First-principles data

Within r²SCAN, K2PbSSe (No. 11) is found to have a unit cell volume of 365.2 Å³, a number of atoms in the cell of 10 and a volume per atom of 36.52 Å³.
Hf2CrN3 (No. 164) was studied in PET-OMat-S (machine-learned potential), where its unit cell volume (6 atoms) equals 63.72 Å³.
Within r²SCAN+SOC, Hf2Cu2GeSiAs2 (P-4m2) is found to have a unit cell volume of 128.7 Å³ and a number of formula units Z of 1.
TaAlN2 (No. 156) was studied in PET-OMat-S (machine-learned potential), where its unit cell volume equals 47.50 Å³ and its number of formula units Z equals 1.
Within r²SCAN, CoPd3Ge2Si2 (No. 6) is found to have a unit cell volume (8 atoms) of 116.5 Å³.
CuCoPd2As2 (No. 115) was studied in r²SCAN, where its unit cell volume equals 86.33 Å³ and its number of formula units Z equals 1.
Within r²SCAN, Mn3MoN4 (No. 121) is found to have a unit cell volume of 196.5 Å³ and a number of formula units Z of 2.
La2Sc2BiSb (No. 107) was studied in SG4, where its unit cell volume equals 339.7 Å³ and its number of formula units Z equals 2.